HSE06 run on WMoTeSe3 (space group P3m1) finished: computed minimum direct band gap = 1.19 eV, computed SOC-corrected band gap = 0.87 eV, decomposition energy ΔEd (compound minus competing phases) = 46 meV per atom
HSE06 run on Ag3PS3 (space group R3c) finished: computed minimum direct band gap = 2.59 eV, computed SOC-corrected band gap = 2.06 eV